DFT results

According to r2SCAN, CoGa3 [Cmcm] has a cell volume V of 228.0 Å³ and a number of formula units Z of 4.
According to MACE-MPA-0 (machine-learned potential), EuAg4Au [Cmmm] has a cell volume V (12 atoms) of 264.1 Å³ and a volume per atom of 22.01 Å³.